Calculated properties

Compound & Symmetry & Case & Functional & Calculated band gap [eV] & lab value \\
\hline
V$_3$Se & I$\bar{4}$2m & - & DFT (LDA) & 0.00 & - \\
PtSrBa$_2$ & Cmmm & - & r2SCAN+rVV10 & 0.00 & - \\
2H-silicon carbide & P6$_3$mc & - & vdW-DF2 & 2.85 & band gap = 3.33 eV (2H, indirect) \\
MoRuIrO6 & P-3m1 & at 4 GPa & DFT (r2SCAN) & 0.00 & - \\
Ge5SnS4Se2 & P-3m1 & - & DFT (r2SCAN) & 0.00 & - \\
Rh$_2$Ba$_3$O$_7$ & I4/mmm & - & DFT (r2SCAN) & 0.00 & - \\
AgBaF$_5$ (010) & P$\bar{1}$ & 13.5 Å film & AM05 & 1.08 & - \\
IrLiS$_2$ & P6$_3$/mmc & - & TPSS & 0.90 & - \\